DFT results

monoclinic SnPt3Ba2O12 in #8 was studied in DFT-r2SCAN, where its calculated band gap including spin-orbit coupling equals 0.00 eV.
Within DFT-HSE06, a chemically disordered alloy of Bi2S0.312Se2.688 in #62 is found to have a calculated band gap including spin-orbit coupling of 1.16 eV, a calculated direct band gap of 1.73 eV and a calculated E_g bowing factor of 0.33 eV.
Within DFT-r2SCAN, tetragonal SnGa2Sc5 in #140 is found to have a calculated band gap including spin-orbit coupling of 0.00 eV.
Within DFT-r2SCAN, tetragonal Ir2LaP2 in #139 is found to have a calculated band gap including spin-orbit coupling of 0.00 eV.
cubic BiGa8As7 in #216 was studied in DFT-HSE06, where its calculated band gap including spin-orbit coupling equals 0.33 eV.
Within DFT-r2SCAN, monoclinic Au6Ag2Sb in #12 is found to have a calculated band gap including spin-orbit coupling of 0.00 eV.
Within r2SCAN+rVV10, monoclinic NpUK2S4 in #10 is found to have a calculated band gap including spin-orbit coupling of 0.00 eV.
cubic WN in #221 was studied in DFT-r2SCAN, where its calculated band gap including spin-orbit coupling equals 0.00 eV.
trigonal GaZn10CuS12 in #157 was studied in r2SCANh, where its calculated band gap including spin-orbit coupling equals 1.61 eV and its ΔE vs. competing phases equals 33 meV/atom.
monoclinic PaY2Rb3Te6 in #12 was studied in r2SCAN+rVV10, where its calculated band gap including spin-orbit coupling equals 0.00 eV.
triclinic MoMg6Te35O78 in #1 was studied in DFT-HSE06, where its calculated band gap including spin-orbit coupling equals 2.37 eV.
Within DFT-HSE06, a chemically disordered alloy of InAlSb (In content 24.4%) in #216 is found to have a calculated band gap including spin-orbit coupling of 1.48 eV, a calculated direct band gap of 1.80 eV and a calculated E_g bowing factor of 0.29 eV.